crystal; method; remark; per-atom formation energy [eV atom⁻¹]
amorphous Si59Al29Y7Ti5 oxynitride with 28% N; DFT-r2SCAN; a learned potential made the glass; -2.456